## UFeH6 (C2/m)
r2SCAN meta-GGA results
volume of the conventional unit cell: 233.0 Å³
number of formula units Z: 4
volume per atom: 7.280 Å³

## Sr$_6$Sb$_3$O$_2$ (#139)
DFT (PBEsol) results
conventional cell volume (Z = 2): 642.4 Å³
volume per atom: 29.20 Å³

## Fe$_5$CoPtNi$_5$ (#8)
MACE-MPA-0 (machine-learned potential) results
cell volume: 285.0 Å³
number of atoms in the cell: 24

## alpha-tellurium dioxide
HSE06 hybrid DFT results
volume of the unit cell: 184.3 Å³
number of atoms in the cell: 12